DFT results

* CoPd2F9 (C2): r2SCAN+U distance to the convex hull 67 meV per atom, ρ 4.90 g/cc
* CaPd5Bi2 (Immm): DFT-r2SCAN shortest Pd–Bi bond length 2.73 angstrom, shortest Ca–Pd bond length 2.91 angstrom
* Dy2OS2 (Pnma): DFT-r2SCAN max. polar LO freq. 538 1/cm
* BaCeNiS$_3$ (Cmcm): DFT-HSE06 computed lowest direct bandgap 1.06 eV